LiTiIn4 [Pmmm] | DFT-r2SCAN | energy of formation -0.10 eV/atom
Sc₂Al [P6₃/mmc] | DFT-r2SCAN | energy of formation -0.40 eV/atom
Au₂CuIn [P-6m2] | PET-OMAD-S (machine-learned potential) | energy of formation 0.04 eV/atom
Sr2UN3Br [P63/mmc] | DFT-r2SCAN | energy of formation -1.67 eV/atom